rhombohedral Hf3Zr3TaN8 [R-3m, no. 166]
functional: DFT (r2SCAN)
plasma frequency: 4.84 eV
rms Fermi velocity: 6.49 ×10⁵ m/s
resistivity times mean free path: 14.8 ×10⁻¹⁶ Ω m²

Ca4SbPO [I4mm]
functional: DFT (r2SCAN)
electron Frohlich coupling: 1.05
electron polaron binding: 36 meV
electron polaron mass: 0.36 m_e
hole Frohlich coupling: 1.36
hole polaron binding: 47 meV
hole polaron mass: 0.65 m_e

orthorhombic Cu2HgS3 [Imm2, no. 44], (011) surface plane
functional: BEEF-vdW, on RPBE's structures
adsorption energy of H by BEEF-vdW: -0.19 eV

tetragonal SrPtAuIn2 [P4/nmm, no. 129]
functional: DFT (r2SCAN)
electrons per atom (filled shells, In 5p): 2.3
band centre from the Fermi level (filled shells, In 5p): -2.92 eV